Simulation summary

LiTlPaCl₆ (#163); r2SCAN+rVV10; splitting between the top valence band and the next same-spin band 0.00 eV; energy distance to the opposite-spin VBM 2.15 eV
Cs₂PbSbF (#160); r2SCAN+rVV10; calculated density 5.69 g/cm^3; energy above the convex hull of competing phases 38 meV per atom; atomisation energy per atom 3.06 eV atom⁻¹
C₃H₅AgOS₂ (#14); r2SCAN+rVV10; energy above the ground-state hull 168 meV per atom; atomisation energy per atom 4.12 eV atom⁻¹; calculated density 2.70 g/cm^3
Cd4Hg2STe5 (P3m1), -2% biaxial strain in the (0001) plane; PET-OMAD-S (machine-learned potential); lowest q = 0 optical phonon frequency ν_opt (minus sign if imaginary) 14.24 cm-1
zinc-blende ZnS (F-43m), Al on Zn's site next to Cl on S's site; DFT-HSE06 (remark: Al_Zn–Cl_S(+2) is lower with its parts further apart; shallow levels aren't counted); most positive stable charge state 2 e
fcc Rh(110)/cubic TiW(110) [bcc (110)] interface, lattice match 2; r2SCAN+rVV10; work of separation (WoS) 6.26 J/m²; shortest nearest-neighbour distance across the interface 2.54 Å; contact potential difference Φ(Rh) − Φ(TiW) 0.0761 eV
LaPdAuGe₂ (112) (#129), Pd-terminated, with Ge beneath; DFT-r2SCAN; direction-averaged surface stress (tensile positive) 1.1 N/m
Zn₃MnFe₈O₁₆ (#115); DFT-HSE06; size of the largest magnetic moment inside any iron atomic sphere 4.05 μB; size of the largest magnetic moment inside any manganese atomic sphere 3.95 μB; size of the largest magnetic moment inside any oxygen atomic sphere 0.29 μB